First-principles data

| compound | symmetry | functional | result |
|---|---|---|---|
| PbHgCu2SSe3 | Cm | r2SCAN+SOC | unit cell volume (Z = 2) 392.7 Å³ |
| InZn3La | Cmme | r2SCAN+rVV10 | unit cell volume 413.6 Å³; number of formula units Z 4; volume per atom 20.68 Å³ |